In3Ga2PSb4 (space group R3m), (11-20) surface, 4.4 Å film / DFT-r2SCAN / nearest-neighbor distance averaged over all atoms 2.599 Å / geometric slab thickness excluding atomic radii 3.162 Å / minimum interatomic distance 2.298 Å
CmO (space group Fm-3m, no. 225) / LDA+U+SOC (remark: not the ground state) / largest single-site spin moment (m_max) 6.313 μ_B / maximum on-site orbital magnetic moment (absolute value) 0.131 μ_B
Sn3In4Ca2 (space group C2/m, no. 12) / DFT-r2SCAN / Ca 3d PDOS at EF (states/eV/Ca atom) 0.45 / In 5s PDOS at EF (states/eV/In atom) 0.10 / In 5p PDOS at EF (states/eV/In atom) 0.38 / Sn 5s PDOS at EF (states/eV/Sn atom) 0.059 / Sn 5p PDOS at EF (states/eV/Sn atom) 0.46
VAlMg30O32 (space group P4/mmm, no. 123) / r²SCAN+U shifted to the HSE06 gap / refractive index in the long-wavelength limit 1.98 / ε∞ 3.94 / refractive index n (λ = 589 nm) 1.65 / birefringence in the long-wavelength limit 0.165 / double refraction for 589 nm light 0.038 / direct optical absorption onset E_onset at 1 μm⁻¹ 0.87 eV
WZ gallium(III) arsenide, +2.25% shear strain between [0001] and [11-20] / HISS / lowest Γ-point phonon frequency excluding acoustic modes (imaginary reported as negative) 66.19 cm⁻¹
GaCd3SbTe3 (space group R3m, no. 160) / r²SCAN+rVV10 / calculated density 5.71 g cm⁻³ / energy above the lowest-energy combination of other phases 73 meV per atom / cohesive energy Ec 2.53 eV per atom
SrPO3F (strontium monofluorophosphate) (space group P2_1/c, no. 14) / DFT-r2SCAN / electron Fröhlich coupling constant 3.31 / polaron binding energy for electrons 160 meV / polaron effective mass m*p (electron) 1.0 mₑ / hole–LO-phonon Fröhlich coupling αh 14.1 / mean LO phonon frequency ωLO 46 meV
ZnFeMn (space group I4mm, no. 107) / DFT-r2SCAN / CIE 1976 lightness 78 / CIE 1976 a* coordinate 0.00 / CIELAB b* 2 / chroma (C*ab) 2
CaAlO4B (space group Ccc2, no. 37) / DFT-r2SCAN / C44 14.1 GPa / C55 43.0 GPa / C66 31.0 GPa
Au5Ag6Pt (space group Immm, no. 71) / DFT-r2SCAN / Pt 5d PDOS at EF (states/eV/Pt atom) 0.27 / Ag 4d PDOS at EF (states/eV/Ag atom) 0.043 / Au 5d PDOS at EF (states/eV/Au atom) 0.054
TeSeO4 (space group Cc), N on O's site, site 4a at 0.19 0.39 0.18, in the growth that favours it most / r²SCAN with HSE06 band edges (remark: further charges may be stable) / defect formation energy at the valence band maximum (q = +1) 3.17 eV / defect formation energy at the valence band maximum (q = 0) 4.20 eV / defect formation energy at the valence band maximum (q = -1) 5.09 eV
Al2Fe6C (space group P4/mmm, no. 123) / DFT-r2SCAN / volume dependence of the magnetic moment, ∂ln m/∂ln V 0.95 / bulk modulus under hydrostatic loading 158 GPa
ordered InAs0.25Sb0.75 (space group Pc, no. 7) / TM (remark: doubtful: it includes the strain energy of another functional's geometry) / ΔHf -0.05 eV per atom
Lu2BaS4 (space group Pnma, no. 62), at 600 K / DFT-r2SCAN / phonon frequency below which 50% of the heat is carried 41 cm⁻¹ / phonon frequency below which 90% of the heat is carried 102 cm⁻¹
CdS2O4As2F12 (space group Fdd2, no. 43) / r²SCAN + SOC / band gap Eg including spin-orbit coupling (r2SCAN) 3.73 eV
CuO (copper(II) oxide) (space group P4_2/mmc, no. 131), W substituting for Cu, 1 in 16 / r²SCAN+rVV10 / mean density of states in a window of roughly ±0.4 eV centred on EF 0.642 states/eV per atom
Ni14CoMg (space group Amm2, no. 38) / r²SCAN + SOC / spin-only saturation magnetization μ₀M_s 0.76 T
CoTiP (space group Pnma, no. 62) / DFT-r2SCAN / density of states at the Fermi level 0.17 per eV per atom
GaHg6Li5 (space group Cmmm, no. 65) / DFT-r2SCAN / Wulff shape elongation 1.04 / equilibrium crystal shape (ECS) flatness 1.047 / area-averaged γ of the equilibrium crystal shape (ECS) 0.52 J m⁻² / energy of formation of a 5 nm nanocrystal -0.234 eV per atom / Wadell sphericity of the Wulff polyhedron 0.93
YTbK2Te4 (space group P2/m, no. 10) / r²SCAN+rVV10 / V/N 35.0 A^3/atom
PbLiP3O9 (space group P-1, no. 2) / DFT-r2SCAN / incompressibility 48 GPa
IrCoGe4 (space group P4/mmm, no. 123) / DFT-r2SCAN / mean net atomic charge of Co from Bader analysis -0.36 e / mean net atomic charge of Ir from Bader analysis -1.01 e / mean net atomic charge of Ge from Bader analysis 0.34 e
Al8Ga4PtCoY2 (space group I4/mmm, no. 139) / DFT-r2SCAN (remark: doubtful) / mean density of states in a window of roughly ±0.4 eV centred on EF 0.273 states/eV per atom
K3Na2I5 (space group Immm) / r²SCAN+rVV10 / computed smallest valence-to-conduction band separation at the same k-point 4.40 eV / computed E_gap with SO coupling 4.10 eV
a-Te89Si11 / r²SCAN+rVV10 (remark: a learned potential made the glass) / mass density (ρ) 5.333 g cm⁻³ / Young's modulus 18.509 GPa / average atomic coordination 2.407 / mean nearest-neighbour bond distance 2.741 Å / formation energy 0.093 eV per atom
Ba2ZnGe2 (space group C2/m) / DFT-r2SCAN / reflectivity at 450 nm 45 % / reflectivity at 550 nm 42 % / reflectivity at 633 nm 43 % / reflectivity at 650 nm 42 %
BiNi4La2As3 (space group P-4m2, no. 115) / DFT-r2SCAN / As 4p PDOS at EF (states/eV/As atom) 0.30
LiYb3Cd2 (space group P-3m1) / DFT-r2SCAN / avg. Bader vol. (Li) 4.2 Å3 / avg. Bader vol. (Yb) 23.2 Å3 / avg. Bader vol. (Cd) 42.8 Å3
CuK2Br4 (space group P4/mmm, no. 123) / r²SCAN+rVV10 shifted to the HSE06 gap / refractive index in the long-wavelength limit 1.84 / ε∞ 3.38 / refractive index n (λ = 589 nm) 2.29 / birefringence in the long-wavelength limit 0.325 / double refraction for 589 nm light 0.903 / direct optical absorption onset E_onset at 1 μm⁻¹ 2.24 eV
Al2IrNiCo2Mn2 (space group P-4m2, no. 115) / DFT-r2SCAN / Mn 3d PDOS at EF (states/eV/Mn atom) 0.35 / Co 3d PDOS at EF (states/eV/Co atom) 0.28 / Ni 3d PDOS at EF (states/eV/Ni atom) 0.11 / Ir 5d PDOS at EF (states/eV/Ir atom) 0.33 / Al 3p PDOS at EF (states/eV/Al atom) 0.13
AlP (001) contacted by Co2Si / r²SCAN with HSE06 band edges (remark: this method failed a lab check: a barrier's change between two contacts on one III–V crystal; this method failed a lab check: a barrier's change between two nitrides or other such compounds on Si or Ge) / barrier height ΦBn 0.77 eV / barrier height ΦBp 1.48 eV
Sr2N (distrontium nitride) (space group R-3m, no. 166) / r²SCAN+rVV10 / density of states at the Fermi level 0.29 per eV per atom